Calculated properties

r²SCAN+rVV10 run on amorphous Si13C63N6H18 (at.%, ρ = 2.643 g/cm³) (remark: a learned potential made the glass; the glass is under strong stress) finished: pressure = 10.2 GPa